Calculated properties

crystal, symmetry, system, method, remark, mean electron mass [electron masses], lab value
Sr2MoO4, Pbca, -, r2SCAN+U, -, 3.00, -
ordered Y2GeBr0.5Cl1.5, Cm, -, r2SCAN+D3(BJ), doubtful: the gap is so narrow that the bands may be inverted, 0.30, -
Rb2TlInBr4, P2/m, -, r2SCAN+rVV10, -, 0.46, -
sodium tetraamidogallate, P21/c, -, r2SCAN+rVV10, -, 0.44, -
Cs2HgTe, Fm-3m, -, r2SCAN+rVV10, -, 0.34, -
ordered In0.5GaAl0.5O3, P1, -, DFT-PBEsol, -, 0.24, -
K3RhCl6, P21/c, -, r2SCAN+rVV10, -, 2.50, -
Sr4P2O, P21/m, -, r2SCAN+rVV10, -, 0.27, -
Zr2N2Se, Immm, -, DFT (r2SCAN), -, 0.52, -
Rb2Mg2BiSb, P4mm, -, r2SCAN+rVV10, -, 0.14, -
C11H10O4, P-1, -, r2SCAN+rVV10, -, 14.00, -
M-niobium pentoxide, I4/mmm, -1% strain applied along the [110] axis, DFT-PBEsol, -, 0.49, "Nb2O5 (α): electron mass = 4 m_e (oxygen-deficient, n-type, Seebeck effect)"
K2GaH5, P4/mmm, -, LDA (VWN), -, 0.39, -
Hg2PdF4, Immm, -, r2SCAN+rVV10, -, 2.50, -
Na2ThSnSe4, P2/m, -, r2SCAN+rVV10, -, 0.96, -
PbPtO4, C2/m, -, r2SCAN+rVV10, -, 0.91, -
ordered MgIn1.5Al0.5O4, R-3m, -, DFT (r2SCAN), -, 0.30, -
Ag2CuPO4, P1, "uniaxially strained by +1.6% along [001], zero transverse strain", BEEF-vdW, -, 0.89, -
Cs2LiYF6, Fm-3m, -, DFT (r2SCAN), -, 0.49, -
barium holmium tantalate, I4/m, -, DFT (r2SCAN), -, 0.68, -
ytterbium niobate, I41/amd, -, DFT (r2SCAN), -, 1.03, -
GaHfSbO6, P42nm, -, DFT (r2SCAN), -, 0.38, -
BaAg2SiSTe3, Cm, -, DFT (r2SCAN), doubtful, 0.48, -
CsAgI2, P4/nmm, -, DFT-PBEsol, doubtful: two programs disagree under PBEsol, 0.39, -